[r2SCAN+rVV10] monoclinic SrSn₂Br₆·5H₂O in C2/c: bulk/shear modulus ratio = 2.14, longitudinal sound velocity vL = 2.85 km/s, shear-wave speed cs = 1.53 km/s, Debye-averaged speed of sound = 1.70 km/s, ΘD = 200 K, theoretical minimum κL = 0.51 W/m-K
[r2SCAN] tetragonal LaBiV₂O₈ in I4̄m2: bulk/shear modulus ratio = 3.43, longitudinal sound velocity vL = 5.51 km/s, shear-wave speed cs = 2.53 km/s, Debye-averaged speed of sound = 2.85 km/s, ΘD = 345 K, theoretical minimum κL = 0.98 W/m-K
[r2SCAN+U] monoclinic Sr₂Fe(CO₃)F₅ in P2₁/c: bulk/shear modulus ratio = 2.41, longitudinal sound velocity vL = 4.85 km/s, shear-wave speed cs = 2.50 km/s, Debye-averaged speed of sound = 2.80 km/s, ΘD = 351 K, theoretical minimum κL = 0.97 W/m-K
[r2SCAN] orthorhombic disilver sulfide (Ag₂S) in Cmcm: bulk/shear modulus ratio = 3.77, longitudinal sound velocity vL = 2.66 km/s, shear-wave speed cs = 1.18 km/s, Debye-averaged speed of sound = 1.33 km/s, ΘD = 145 K, theoretical minimum κL = 0.37 W/m-K; vs experimental value: Ag2S (α, monoclinic, P21/c): Debye temperature 70 K
[r2SCAN] tetragonal Zr₃Rh₂ in P4/mmm (remark: metallic, and in good metals electrons carry most of the heat): bulk/shear modulus ratio = 3.31, longitudinal sound velocity vL = 4.92 km/s, shear-wave speed cs = 2.28 km/s, Debye-averaged speed of sound = 2.57 km/s, ΘD = 288 K, theoretical minimum κL = 0.75 W/m-K
[r2SCAN] antiperovskite Er₃AlC (remark: metallic, and in good metals electrons carry most of the heat): bulk/shear modulus ratio = 1.20, longitudinal sound velocity vL = 4.85 km/s, shear-wave speed cs = 3.05 km/s, Debye-averaged speed of sound = 3.36 km/s, ΘD = 356 K, theoretical minimum κL = 0.77 W/m-K
[r2SCAN+U] monoclinic Na₂Ni(SO₄)₂·4H₂O in P2₁/c: bulk/shear modulus ratio = 1.75, longitudinal sound velocity vL = 5.28 km/s, shear-wave speed cs = 3.01 km/s, Debye-averaged speed of sound = 3.34 km/s, ΘD = 467 K, theoretical minimum κL = 1.4 W/m-K
[r2SCAN] cubic Ba₂RhZrO₆ in Fm3̄m (remark: metallic, and in good metals electrons carry most of the heat): bulk/shear modulus ratio = 1.83, longitudinal sound velocity vL = 6.57 km/s, shear-wave speed cs = 3.69 km/s, Debye-averaged speed of sound = 4.11 km/s, ΘD = 511 K, theoretical minimum κL = 1.4 W/m-K
[r2SCAN] MnPd7As2 in I4/mmm (remark: metallic, and in good metals electrons carry most of the heat): bulk/shear modulus ratio = 3.31, longitudinal sound velocity vL = 4.69 km/s, shear-wave speed cs = 2.18 km/s, Debye-averaged speed of sound = 2.45 km/s, ΘD = 290 K, theoretical minimum κL = 0.79 W/m-K
[r2SCAN] NaLi2Cu2O4 in C2/m: bulk/shear modulus ratio = 1.76, longitudinal sound velocity vL = 5.83 km/s, shear-wave speed cs = 3.31 km/s, Debye-averaged speed of sound = 3.68 km/s, ΘD = 502 K, theoretical minimum κL = 1.4 W/m-K
[r2SCAN] orthorhombic Sr₈MgIn₂ in Immm (remark: metallic, and in good metals electrons carry most of the heat): bulk/shear modulus ratio = 1.57, longitudinal sound velocity vL = 3.09 km/s, shear-wave speed cs = 1.81 km/s, Debye-averaged speed of sound = 2.01 km/s, ΘD = 172 K, theoretical minimum κL = 0.31 W/m-K
[r2SCAN] tetragonal Yb₂Cu₂In in P4/mbm (remark: metallic, and in good metals electrons carry most of the heat): bulk/shear modulus ratio = 2.39, longitudinal sound velocity vL = 3.19 km/s, shear-wave speed cs = 1.66 km/s, Debye-averaged speed of sound = 1.85 km/s, ΘD = 200 K, theoretical minimum κL = 0.48 W/m-K
[r2SCAN] tetragonal Hf₄AlGe in I422 (remark: metallic, and in good metals electrons carry most of the heat): bulk/shear modulus ratio = 1.52, longitudinal sound velocity vL = 4.62 km/s, shear-wave speed cs = 2.73 km/s, Debye-averaged speed of sound = 3.03 km/s, ΘD = 334 K, theoretical minimum κL = 0.77 W/m-K
[r2SCAN] tetragonal Ba₅ZnGa₂ in I4/mcm (remark: metallic, and in good metals electrons carry most of the heat): bulk/shear modulus ratio = 2.12, longitudinal sound velocity vL = 2.56 km/s, shear-wave speed cs = 1.38 km/s, Debye-averaged speed of sound = 1.54 km/s, ΘD = 132 K, theoretical minimum κL = 0.25 W/m-K
[r2SCAN+rVV10] hexagonal La₃MgBi₅ in P6₃/mcm (remark: metallic, and in good metals electrons carry most of the heat): bulk/shear modulus ratio = 3.49, longitudinal sound velocity vL = 2.92 km/s, shear-wave speed cs = 1.33 km/s, Debye-averaged speed of sound = 1.50 km/s, ΘD = 143 K, theoretical minimum κL = 0.32 W/m-K
[r2SCAN] Pd2Ag3Au in Cmmm (remark: metallic, and in good metals electrons carry most of the heat): bulk/shear modulus ratio = 3.62, longitudinal sound velocity vL = 3.87 km/s, shear-wave speed cs = 1.74 km/s, Debye-averaged speed of sound = 1.96 km/s, ΘD = 230 K, theoretical minimum κL = 0.63 W/m-K